Computed values

Cr3Si-type Mo₃Pt | SevenNet-l3i5 (machine-learned potential) | conventional cell volume (Z = 2): 126.6 Å³ | volume per atom: 15.82 Å³
SrCu2 in I41/amd | r²SCAN+SOC | conventional cell volume: 263.9 Å³ | number of atoms in the cell: 12 | volume per atom: 21.99 Å³
SnNiSb in F-43m, No. 216 | r2SCAN meta-GGA | conventional cell volume: 250.9 Å³ | number of formula units Z: 4
Sc₂ZrZn in P4/mmm, No. 123 | r2SCAN meta-GGA | conventional cell volume (Z = 1): 84.79 Å³